{"formula": "Ba2MnTaO6", "sg": "I4/mmm", "xc": "Boltzmann equation in r²SCAN+U", "wave-like tunneling fraction of the lattice thermal conductivity at 300 K from the Boltzmann transport equation with r2SCAN+U [%]": 4.67, "average frequency-normalised phonon broadening at 300 K from r2SCAN+U Boltzmann transport calculations [%]": 1.70}